Within r²SCAN, K2Cu2GeS4 [P2/c] is found to have a valence-band separation E_v1 − E_v2 of 0.00 eV.
Within r2SCAN+rVV10, BiInSe3 [Pnma] is found to have a valence-band separation E_v1 − E_v2 of 0.00 eV.
Within r²SCAN, Rb6Be8O11 [P-1] is found to have a valence-band separation E_v1 − E_v2 of 0.04 eV.
Within r²SCAN, ramsdellite TiO2 [Pnma] is found to have a valence-band separation E_v1 − E_v2 of 0.09 eV.
Li3InH6 [P21/c] was studied in r²SCAN, where its valence-band separation E_v1 − E_v2 equals 0.37 eV.
Within r²SCAN, AlS [Imm2] is found to have a valence-band separation E_v1 − E_v2 of 1.23 eV.
Within r²SCAN, Ba2NdNbO6 [C2/m] is found to have a valence-band separation E_v1 − E_v2 of 0.06 eV.
C15H12N4O2 [P-1] was studied in r2SCAN+rVV10, where its valence-band separation E_v1 − E_v2 equals 0.03 eV.
Within r²SCAN, SrAl2SiO6 [C2/c] is found to have a valence-band separation E_v1 − E_v2 of 0.24 eV.
Within r²SCAN, AgInTeS4 [Imma] is found to have a valence-band separation E_v1 − E_v2 of 0.00 eV.
C19H14O4 [P-1] was studied in r2SCAN+rVV10, where its valence-band separation E_v1 − E_v2 equals 0.00 eV.
Within r2SCAN+rVV10, LiAg2IBr6 [P1] is found to have a valence-band separation E_v1 − E_v2 of 0.36 eV.
Ba2LaInTe5 [Cmc21] was studied in r2SCAN+rVV10, where its valence-band separation E_v1 − E_v2 equals 0.00 eV.
YAuTe2 [Ima2] was studied in r2SCAN+rVV10, where its valence-band separation E_v1 − E_v2 equals 0.00 eV.
Within r²SCAN, LaTaON2 [P21/c] is found to have a valence-band separation E_v1 − E_v2 of 0.00 eV.
Tl2Ca4O6(CO3) [Imm2] was studied in r²SCAN, where its valence-band separation E_v1 − E_v2 equals 0.12 eV.
Ba2Cu2O5 [Pna21] was studied in r²SCAN, where its valence-band separation E_v1 − E_v2 equals 0.00 eV.
Within r2SCAN+rVV10, Ba2TiS4 [P21/m] is found to have a valence-band separation E_v1 − E_v2 of 0.00 eV.
Within r²SCAN, LuBiO4 [P2/c] is found to have a valence-band separation E_v1 − E_v2 of 0.01 eV.
Within r2SCAN+rVV10, 1T-TiS2 [P-3m1] is found to have a valence-band separation E_v1 − E_v2 of 0.00 eV.
AlVMoO7 [Pnma] was studied in r²SCAN, where its valence-band separation E_v1 − E_v2 equals 0.00 eV.
Nb2Co2InSb [I-42d] was studied in r²SCAN, where its valence-band separation E_v1 − E_v2 equals 0.00 eV.
Within r2SCAN+rVV10, C10H15N3O2 [P2/c] is found to have a valence-band separation E_v1 − E_v2 of 0.22 eV.
LuSc(BO3)2 [R-3] was studied in r²SCAN, where its valence-band separation E_v1 − E_v2 equals 0.28 eV.